Computed values

DFT-PBEsol run on orthorhombic TaTlS₃ (Pnma) finished: unit cell volume (Z = 4) = 446.1 Å³
PBE+D3(BJ) run on hexagonal WNbS₄ (P-6m2) finished: unit cell volume = 108.2 Å³, number of formula units Z = 1
hybrid DFT (HSE06) run on orthorhombic CoW₂ (Cmmm) finished: volume of the unit cell = 166.8 Å³, number of atoms in the cell = 12, volume per atom = 13.90 Å³
hybrid DFT (HSE06) run on orthorhombic CdCuGeO₄ (Pnma) finished: cell volume V (Z = 4) = 361.2 Å³
DFT (r2SCAN) run on tetragonal Ru₉W₂V (P4/mmm) finished: unit cell volume (12 atoms) = 166.4 Å³
SevenNet-l3i5 (machine-learned potential) run on GaAlNSb (P3m1) finished: unit cell volume = 75.11 Å³, number of atoms in the cell = 4
MACE-MPA-0 (machine-learned potential) run on monoclinic Ti₃ZrSi₂Ge₂ (Pm) finished: volume of the conventional unit cell = 129.2 Å³, number of formula units Z = 1, volume per atom = 16.15 Å³
PBE+U run on Mn3Br5 (Pm) finished: volume of the conventional unit cell (16 atoms) = 482.9 Å³
PET-OMat-S+D3(BJ) (machine-learned potential) run on triclinic Hg₂PI₂ (P-1) finished: cell volume = 322.2 Å³, number of formula units Z = 2, volume per atom = 32.22 Å³
r2SCAN+rVV10 run on monoclinic C₈H₁₀O₈ (P2₁/c) finished: unit-cell volume (52 atoms) = 443.0 Å³, volume per atom = 8.520 Å³
SevenNet-l3i5 (machine-learned potential) run on wolframite-type InVO4 (P2/c) finished: unit cell volume (12 atoms) = 137.9 Å³
TM run on hexagonal Ti₂N (P6₃/mmc) finished: volume of the unit cell = 74.74 Å³, number of formula units Z = 2, volume per atom = 12.46 Å³
PET-OMAD-S (machine-learned potential) run on tetragonal AlCuPd₂ (P4/mmm) finished: volume of the unit cell = 53.57 Å³, number of atoms in the cell = 4, volume per atom = 13.39 Å³
r2SCAN+rVV10 run on rhombohedral SnAs₂Te₃I₂ (R-3m) finished: cell volume V (hexagonal axes, Z = 3) = 776.2 Å³
DFT (r2SCAN) run on rhombohedral AlGa₂InP₄ (R3m) finished: unit-cell volume (hexagonal axes) = 520.0 Å³, number of formula units Z = 3
MACE-MPA-0 (machine-learned potential) run on trigonal Al₂ScInN₄ (P3m1) finished: cell volume = 102.6 Å³, number of formula units Z = 1, volume per atom = 12.83 Å³
DFT (r2SCAN) run on tetragonal IrCa₂H₅ (I4mm) finished: unit cell volume = 188.0 Å³, number of atoms in the cell = 16
r2SCAN+D4 run on orthorhombic GaZn₂SbN₄ (Pmn2₁) finished: unit cell volume = 196.8 Å³, number of atoms in the cell = 16
DFT (LDA) run on monoclinic ordered Zn₀.₅Hg₀.₅Te₀.₅Se₀.₅ (Cm) finished: unit cell volume (16 atoms) = 443.1 Å³
DFT (r2SCAN) run on monoclinic Cu₅Ca₄Ge₃ (Cm) finished: volume of the conventional unit cell = 452.2 Å³, number of formula units Z = 2, volume per atom = 18.84 Å³
r2SCAN+rVV10 run on Pr4As3 (I-43d) finished: volume of the unit cell = 744.2 Å³, number of formula units Z = 4, volume per atom = 26.58 Å³
DFT-PBE run on orthorhombic MoTi (Cmmm) finished: cell volume = 63.79 Å³, number of formula units Z = 2
DFT (r2SCAN) run on rhombohedral KIO₃ (R3c) finished: cell volume (hexagonal axes) = 533.1 Å³, number of atoms in the cell = 30, volume per atom = 17.77 Å³
r2SCAN+rVV10 run on α-GeS finished: cell volume (8 atoms) = 169.4 Å³
vdW-DF-cx run on trigonal Ag₂LaSrSi₂ (P-3m1) finished: volume of the unit cell = 142.8 Å³, number of formula units Z = 1
PET-OMAD-S (machine-learned potential) run on orthorhombic AgCu₃K₃Cs (Pmm2) finished: volume of the conventional unit cell (Z = 1) = 266.8 Å³
r2SCAN+D3(BJ)-ATM run on Lu5N4 (R-3m) finished: cell volume V (hexagonal axes) = 402.5 Å³, number of atoms in the cell = 27, volume per atom = 14.91 Å³
hybrid DFT (HSE06) run on monoclinic AuTlS₂ (C2/m) finished: unit cell volume (8 atoms) = 228.5 Å³
r2SCAN+D3(BJ) run on tetragonal Al₂Ti₃La₃C₂ (P4mm) finished: unit cell volume = 197.7 Å³, number of atoms in the cell = 10
DFT (r2SCAN) run on trigonal V₂Cr₃S₆Cl₂ (P-3m1) finished: unit cell volume (Z = 1) = 233.9 Å³
HISS run on rhombohedral NbAu₂Se (R-3m) finished: unit cell volume (hexagonal axes) = 243.2 Å³, number of formula units Z = 3
r2SCAN+rVV10 run on monoclinic CaGe₂P₂ (C2/m) finished: cell volume (Z = 2) = 204.0 Å³